DFT results

Hf2ZrRu3Co3Al3 (Imm2)
functional: r²SCAN+rVV10
cell volume V (24 atoms): 341.9 Å³

orthorhombic InAsS3 (Cmc21)
functional: rev-vdW-DF2
cell volume V (Z = 4): 438.8 Å³